Computed values

- 1L-InSe supported on Al(111): r2SCAN+rVV10 unrelaxed interfacial cleavage energy 0.343 J m-2, interface distance d 3.24 Å, work function Φ of the contact 4.16 eV, E<sub>vac</sub>(with sheet) − E<sub>vac</sub>(without sheet) 0.145 eV
- Ca2SnS3 in P-3m1: DFT-HSE06 computed E<sub>g</sub> 2.27 eV
- trigonal Al<sub>3</sub>O<sub>2</sub>Y<sub>9</sub> in P-3m1, #164: DFT-r2SCAN interstitial electron count per f.u. 0.56
- trigonal BaO<sub>6</sub>Sb<sub>2</sub> in P-31m, #162, temperature: 300: Boltzmann equation in the hybrid HSE06 HSE06-BTE ⟨κ<sub>l</sub>⟩ at 300 K 8.46 W/(m·K), phonon thermal conductivity κ<sub>ph</sub> in the direction where it is lowest, from the Boltzmann equation with HSE06 at 300 K 3.77 W/(m·K), HSE06 Boltzmann-transport lattice thermal conductivity anisotropy (highest/lowest direction) at 300 K 2.86, HSE06 mean relative line width of the phonon modes at 300 K from the Peierls-Boltzmann equation 0.89 %, proportion of lattice thermal conductivity due to interband phonon tunnelling at 300 K (Boltzmann transport, HSE06) 2.16 %
- Pb5ZrTi4O15 in Cmm2: DFT-r2SCAN (remark: without LO-TO splitting) maximum zone-center phonon frequency (no LO-TO splitting) 773 cm^-1
- triclinic C<sub>12</sub>H<sub>9</sub>ClMnN<sub>8</sub> in P-1, #2: r2SCAN+rVV10 electron effective mass along a direction 9° from [11−1] 3.8 m_0, electron effective mass along a direction 25° from [100] 20 m_0
- monoclinic CoF<sub>5</sub>Ga in C2/c, #15: r2SCAN+U m<sub>h</sub>* (2° from a) 39 m_0
- WSi2 on Si(001), with segregated In: r2SCAN with HSE06 band edges (remark: this method failed its lab check) φ<sub>Bn</sub> 0.62 eV, φ<sub>Bp</sub> 0.49 eV
- monoclinic Br<sub>5</sub>SnTl in C2/c, #15: r2SCAN+rVV10 atomic volume 33.2 Å³/atom
- rhombohedral Co<sub>2</sub>PdSn<sub>4</sub> in R-3m, #166: DFT-r2SCAN 11 component of the elastic stiffness tensor in Voigt notation 152 GPa, 13 component of the elastic stiffness tensor in Voigt notation 77.8 GPa, 33 component of the elastic stiffness tensor in Voigt notation 183 GPa, 44 component of the elastic stiffness tensor in Voigt notation 72.8 GPa, 14 component of the elastic stiffness tensor in Voigt notation -5.0 GPa
- D03-ordered AlFe<sub>3</sub>: r2SCAN+SOC m<sub>orb</sub>(Al) for M ∥ a 0.005 μB
- rhombohedral K<sub>2</sub>LiSb in R3m, #160: DFT-PBEsol lowest zone-center optical phonon frequency (negative if imaginary) 87.43 cm^-1
- cubic Ca<sub>2</sub>FN in Fd-3m, #227, Mn<sub>Ca</sub>: DD-RSH-CAM (2+/0) transition level above the valence band 1.03 eV, (2+/0) transition level below the conduction band 2.83 eV, acceptor ionization energy (0/-) 2.17 eV, (0/-) acceptor level below the conduction band 1.68 eV, (-/2-) double acceptor level above the valence band 2.56 eV, (-/2-) double acceptor level below the conduction band 1.30 eV
- tetragonal Sb<sub>2</sub>SnZn in I-42d, #122, Li<sub>Zn</sub>: r2SCAN+rVV10 with HSE06 band edges acceptor ionization energy (0/-) 0.02 eV, (0/-) acceptor level below the conduction band 0.56 eV
- O<sub>2</sub>Zr, diffusion of O-site Cl via O vacancies, monoclinic, +1 charge state: DFT-HSE06 (remark: At the highest saddle the closed shell isn't the lowest electronic state; this method missed its lab check) (1 0 0) in-plane migration barrier 2.64 eV
- Y2Ir2Sn in C2/c: DFT-HSE06 computed E<sub>g</sub> 0.00 eV
- MgRhPdZn in F-43m: OFR2 mean density of states in a window of roughly ±0.2 eV centred on E<sub>F</sub> 0.308 states/eV per atom, average v<sub>F</sub> 6.625 10⁵ m/s
- tetragonal BeCd<sub>3</sub>S<sub>4</sub> in I-42m, #121: DFT-HSE06 computed direct gap E<sub>g</sub>^dir 2.71 eV
- tetragonal CoMn<sub>3</sub>Ti<sub>4</sub> in P4/mmm, #123: DFT-r2SCAN lightness (L*) 77, a* value 1, CIELAB b* (+ yellow, − blue) -2, C*<sub>ab</sub> 2
- RbLiHg2F8 in P-1: DFT-r2SCAN electron effective mass along a direction 12° from [110] 8.8 m_0, electron effective mass along a direction 8° from [1−10] 39 m_0
- trigonal Ga<sub>2</sub>LuPt<sub>2</sub>Sr in P-3m1, #164: DFT-PBEsol resistivity ρ at 300 K 23.1 uOhm cm
- monoclinic Bi<sub>2</sub>Cs<sub>2</sub>In<sub>2</sub>O in C2/m, #12: r2SCAN+rVV10 hole effective mass along b 0.68 m_0, effective mass of holes at 14° to the c-axis 0.80 m_0, hole eff. mass (14° from bc-plane normal) 1.9 m_0
- CaIr2Si2 in I4/mmm: DFT-r2SCAN 11 component of the elastic stiffness tensor in Voigt notation 311 GPa, 12 component of the elastic stiffness tensor in Voigt notation 120 GPa, 13 component of the elastic stiffness tensor in Voigt notation 76.5 GPa, 33 component of the elastic stiffness tensor in Voigt notation 230 GPa, 44 component of the elastic stiffness tensor in Voigt notation 88.5 GPa, 66 component of the elastic stiffness tensor in Voigt notation 143 GPa
- triclinic B<sub>2</sub>Ba<sub>2</sub>O<sub>5</sub> in P-1, #2: DFT-r2SCAN frequency of the highest phonon mode 1469 cm^-1, highest zone-center longitudinal optical phonon frequency 1468 cm^-1, average phonon wavenumber 471 cm^-1, Debye temperature from the mean phonon frequency 903 K, width of the widest forbidden frequency range between phonon bands 207 cm^-1, E<sub>ZPE</sub> 87.5 meV per atom
- monoclinic Ba<sub>6</sub>Cu<sub>5</sub>Ge<sub>4</sub>Li<sub>5</sub>MgS<sub>24</sub>Si<sub>2</sub> in P2, #3: DFT-r2SCAN formation energy -1.26 eV atom⁻¹
- rhombohedral ordered Ga<sub>0.5</sub>Al<sub>1.5</sub>O<sub>3</sub> in R-3, #148, at T = 300 K: DFT-r2SCAN lattice thermal conductivity 18 W/(m·K), lattice thermal conductivity without isotope scattering 18 W/(m·K), lattice thermal conductivity κ<sub>L</sub> for 100 nm grains 9.7 W/(m·K), lattice heat diffusivity 5.7 mm²/s, C<sub>V</sub> per unit volume 3.12 MJ/(m³ K), heat-capacity-weighted mean anharmonic linewidth relative to frequency (%) 1.0
- rhombohedral Ca<sub>3</sub>MgSc<sub>3</sub>Se<sub>8</sub> in R-3m, #166: DFT-r2SCAN average volume of calcium atoms by Bader partitioning 13.6 Å^3, average volume of magnesium atoms by Bader partitioning 6.0 Å^3, average volume of scandium atoms by Bader partitioning 11.2 Å^3, average volume of selenium atoms by Bader partitioning 34.9 Å^3
- MnTcF6 in P2/c: DFT-r2SCAN spontaneous weak-ferromagnetic magnetisation μ_0M 38.9 mT
- glassy silicon germanium oxide (Ge/(Si+Ge) = 0.36): r2SCAN+rVV10 (remark: a learned potential made the glass; this method failed its lab check; its conductivities tend to be low) Allen-Feldman thermal conductivity at 300 K 0.733 W/(m·K), 300 K thermal diffusivity 0.428 mm²/s
- hexagonal B<sub>2</sub>Ir<sub>3</sub>Tm in P6/mmm, #191, electrons as charge carriers: r2SCAN+SOC (remark: The undoped crystal's own electrons and holes change the coefficient by 10 μV/K or more up to 10²¹ per cm³ at 300 K, up to 10²¹ at 600 K and up to 10²¹ at 900 K, and the second set's often at heavier doping and lower temperature too. Those values hang on the overlap, and on giving electrons and holes the same relaxation time. r2SCAN can close a real gap. In the DFT code and without spin-orbit coupling, HSE06 gives these bands no gap) maximum S²σ/τ at 300 K 6.5 ×10¹⁰ W/(m K² s), maximum S²σ/τ at 600 K 18 ×10¹⁰ W/(m K² s), maximum S²σ/τ at 900 K 30 ×10¹⁰ W/(m K² s)
- tetragonal Na<sub>4</sub>O<sub>5</sub>Pa in I4/m, #87: DFT-r2SCAN distance between the nearest protactinium and oxygen atoms 2.09 Å, distance between the nearest sodium and oxygen atoms 2.34 Å
- KCrP2Se3S4 in C2: r2SCAN+rVV10 effective mass of holes in the [101] direction 0.48 m_0, hole effective mass along b 37 m_0